| formula | symmetry | case | theory | remark | result | expt. |
|---|---|---|---|---|---|---|
| La2NiBi | Pnma | - | r2SCAN+rVV10 | - | plasma frequency 0.69 eV; √⟨v_F²⟩ 1.76 ×10⁵ m/s; figure of merit ρ$_{0λ}$ 195 ×10⁻¹⁶ Ω m²; plasma frequency along the direction where it is lowest 0.45 eV; largest principal value of ω$_p$ 0.90 eV; resistivity–mean free path product along the best axis 113 ×10⁻¹⁶ Ω m² | - |
| Rh$_4$LaBa | F$\bar{4}$3m, no. 216 | - | r2SCAN | - | superconducting energy gap 0.14 meV; London magnetic penetration depth 59 nm; superconducting coherence length 430 nm; renormalized Sommerfeld coefficient γ$_0$(1 + λ$_{ep}$) 14 mJ/(K² mol of formula units); Fermi-level density of states g(E$_F$) summed over spin 0.65 per eV per atom; plasma frequency 4.1 eV | - |
| Pb2O3 | P21/c | C on O's site, site 4e at 0.06 0.07 0.36 | r2SCAN with HSE06 band edges | further charges may be stable | (-1/0) level relative to the valence band maximum 1.18 eV; (-1/0) level's depth below the conduction band minimum 0.82 eV; (-2/-1) level relative to the valence band maximum 1.27 eV; (-2/-1) level's depth below the conduction band minimum 0.73 eV | - |
| MoSc$_5$N$_6$ | C2/m, no. 12 | - | HSE06 | - | largest principal hole effective mass 2.1 m₀; density-of-states mass m$_d$* for holes 2.3 m₀; effective density of states at the valence band edge at 300 K 8.6e+19 per cm³ | - |
| SnSb$_2$Te$_4$ | P2/m, no. 10 | - | r2SCAN+rVV10 | - | heat of formation -0.14 eV/atom | SnSb2Te4 (R-3m): formation enthalpy = -140.4 kJ/mol (298 K, EMF) |
| Ga$_9$Pd$_2$Ho$_3$ | Immm, no. 71 | - | r2SCAN | metallic, and in good metals electrons carry most of the heat | Pugh ratio (K/G) 1.91; P-wave velocity V$_P$ 4.36 km/s; sound velocity v$_T$ (shear mode) 2.42 km/s; v$_m$ 2.70 km/s; Debye temperature 308 K; κ$_{min}$ 0.75 W/m-K | - |
| chalcopyrite ZnSiSb$_2$ | - | biaxial ε$_∥$ = +0.5%, (100) plane | PBEsol | - | atomic volume 27.2 Å^3/atom | - |
| γ-aluminum trihydride | - | at T = 300 K | r2SCAN | - | median group velocity of heat-carrying phonons along the direction of lowest thermal conductivity 3.7 km/s; median lifetime of phonons carrying heat along the worst-conducting direction 14 ps | - |
| SnCdPb$_2$Te$_4$(11$\bar{2}$0) slab | R3m, no. 160 | d$_{slab}$ = 6.7 Å | r2SCAN | - | E$_{vac}$ − E$_{CBM}$ 4.29 eV | - |
| Im-3m Mo(110) on Fd-3m Bi2Sn2O7(110) | - | - | r2SCAN+rVV10 | this method failed a lab check: work of separation | interface separation energy 2.44 J/m^2 | - |
| MgGaAl6 | Amm2 | - | r2SCAN | - | interband ε$_2$ at 0.5 eV 184; interband ε$_2$ at 0.75 eV 143; interband ε$_2$ at 1 eV 60; interband ε$_2$ at 1.25 eV 36; interband ε$_2$ at 1.5 eV 32; interband ε$_2$ at 2 eV 32 | - |
| RbZn4As3 | P4/mmm | at 300 K | r2SCAN | - | median mean free path (MFP) of heat-conducting phonons 9.7 nm; median phonon group velocity (heat-carrying modes) 1.8 km/s; median relaxation time of heat-carrying phonons 6.1 ps | - |
| Ga$_5$IrHf | P4/mmm, no. 123 | - | LDA | - | D(E) averaged from about 0.4 eV below to about 0.4 eV above E$_F$ 0.365 states/eV per atom | - |
| BaSr4O5 | C2/m | - | r2SCAN + SOC | - | valence-band spin-orbit splitting Δ$_{SO}$ 0.16 eV; valence-band spin splitting 0.00 meV; linear spin-splitting coefficient for holes 0.00 eV Å; conduction-band spin splitting Δ$_c$ 0.00 meV; spin-splitting coefficient α$_{CB}$ 0.00 eV Å | - |
| TlGeBr$_2$Cl | Cm, no. 8 | - | r2SCAN+rVV10 shifted to the HSE06 gap | - | theoretical E$_{onset}$ − E$_g$ 0.07 eV; E$_{onset}$ (direct absorption, α = 10/μm) 2.46 eV; α at 589 nm (direct transitions only) 6.3 per μm; ideal solar conversion efficiency of a 0.5 micron thick PV cell without phonon-assisted absorption 30.8 % | - |
| KOH·4H2O | P21/c | (11-1) surface, ending in half a plane of O2H2 over 2 H | r2SCAN+rVV10 | - | surface energy 0.31 J/m^2 | - |
| GaMgF$_5$ | Immm, no. 71 | - | HSE06 | - | theoretical minimum vertical gap between the valence and conduction bands 8.07 eV; theoretical energy gap including spin-orbit interaction 8.07 eV | - |
| KSnSb | P63mc | - | HSE06 | - | theoretical minimum vertical gap between the valence and conduction bands 0.78 eV; crystallographic density D$_x$ 4.16 g/cm^3; decomposition energy ΔE$_d$ (compound minus competing phases) 27 meV/atom | - |
| W2Te3Se | P63/mmc | - | r2SCAN+rVV10 | - | crystallographic density D$_x$ 9.35 g/cm^3; decomposition energy ΔE$_d$ (compound minus competing phases) 34 meV/atom; crystal binding energy relative to isolated atoms 4.71 eV/atom | - |
| VKCl$_6$ | F$\bar{4}$3m, no. 216 | -2% [111] uniaxial strain | PBEsol | - | theoretical direct gap E$_g$,dir 0.708 eV | - |
| double perovskite strontium gallium tantalate | Fm$\bar{3}$m, no. 225 | - | HSE06 | - | theoretical band gap 5.59 eV | - |
| Al$_8$Cu$_4$Ba | I4/mmm, no. 139 | - | r2SCAN | - | per-atom electron population of the occupied Ba(5p) states 5.9; barycentre of the filled part of the Ba 5p band referenced to the Fermi energy -13.19 eV; per-atom electron population of the occupied Cu(3d) states 9.7; barycentre of the filled part of the Cu 3d band referenced to the Fermi energy -3.95 eV; per-atom electron population of the occupied Al(3p) states 2.4; barycentre of the filled part of the Al 3p band referenced to the Fermi energy -3.98 eV | - |
| NiInO$_3$(11$\bar{2}$0) slab | R3c, no. 161 | d$_{slab}$ = 7.8 Å | HISS | - | theoretical band gap 1.56 eV | - |
| stannite-type CdCu$_2$GeTe$_4$ | - | under an applied pressure of 0.5 GPa | PBEsol | - | lowest zone-center optical phonon frequency (negative if imaginary) 40.17 cm^-1 | - |